Sr2SiSe4 (Ama2) | HSEsol | volume of the conventional unit cell: 779.5 Å³ | number of atoms in the cell: 28
pyrite-type palladium diarsenide | r2SCAN meta-GGA | volume of the conventional unit cell (Z = 4): 219.1 Å³ | volume per atom: 18.26 Å³
SrCaI3 (Cmc21) | r2SCAN+rVV10 | volume of the conventional unit cell: 1492 Å³ | number of formula units Z: 8
CdZn2STeSe (Cm, no. 8) | vdW-DF-C09 | volume of the conventional unit cell (24 atoms): 613.7 Å³
CuZnSb (F-43m, no. 216) | r2SCAN meta-GGA | volume of the conventional unit cell: 240.2 Å³ | number of atoms in the cell: 12
La2V2Si3 (C2/m) | DFT (PBEsol) | volume of the conventional unit cell (14 atoms): 300.5 Å³
Mn5Si3-type pentatitanium trisilicide | OFR2 | volume of the conventional unit cell (16 atoms): 242.2 Å³ | volume per atom: 15.14 Å³
Ag2CdSiO4 (I-4, no. 82) | r2SCAN meta-GGA | volume of the conventional unit cell: 212.6 Å³ | number of formula units Z: 2 | volume per atom: 13.29 Å³
In3NP2 (P3m1, no. 156) | r2SCAN meta-GGA | volume of the conventional unit cell: 133.1 Å³ | number of atoms in the cell: 6
AgGa3As2Se2 (P-4m2, no. 115) | DFT (PBEsol) | volume of the conventional unit cell (8 atoms): 188.7 Å³
Co6B (Cmcm, no. 63) | r2SCAN meta-GGA | volume of the conventional unit cell: 280.0 Å³ | number of atoms in the cell: 28
Mg8S5Se3 (P3m1, no. 156) | DFT (PBEsol) | volume of the conventional unit cell: 381.3 Å³ | number of formula units Z: 1 | volume per atom: 23.83 Å³
InWO4 (P-1, no. 2) | r2SCAN meta-GGA | volume of the conventional unit cell (24 atoms): 348.5 Å³ | volume per atom: 14.52 Å³
YNb3O9 (C2/c, no. 15) | r2SCAN meta-GGA | volume of the conventional unit cell: 1073 Å³ | number of atoms in the cell: 52
TiTaHfRu3 (P3m1, no. 156) | PET-MAD-S 1.6 (machine-learned potential) | volume of the conventional unit cell (6 atoms): 95.16 Å³ | volume per atom: 15.86 Å³
wurtzite gallium phosphide | MACE-MPA-0 (machine-learned potential) | volume of the conventional unit cell (Z = 2): 83.96 Å³
YSn3S6 (P21/m, no. 11) | r2SCAN meta-GGA | volume of the conventional unit cell (20 atoms): 486.2 Å³
MgPbO2 (P4mm, no. 99) | PBE+D3(BJ) | volume of the conventional unit cell: 67.10 Å³ | number of formula units Z: 1
tantalum arsenide (F-43m, no. 216) | DFT (PBEsol) | volume of the conventional unit cell (8 atoms): 189.3 Å³
Li2Ta2AlN2 (P63/mmc, no. 194) | r2SCAN meta-GGA | volume of the conventional unit cell (Z = 2): 160.3 Å³
NiCuIn4 (P4/mmm) | r2SCAN meta-GGA | volume of the conventional unit cell (Z = 1): 120.5 Å³
Sr2AgGa3 (P-6m2) | SevenNet-0 (machine-learned potential) | volume of the conventional unit cell (6 atoms): 160.7 Å³
Pb3MnBr8 (C222, no. 21) | r2SCAN+U+rVV10 | volume of the conventional unit cell: 842.2 Å³ | number of formula units Z: 2 | volume per atom: 35.09 Å³
In4BP4Bi (Imm2) | HSE06 hybrid DFT | volume of the conventional unit cell (Z = 2): 488.3 Å³ | volume per atom: 24.41 Å³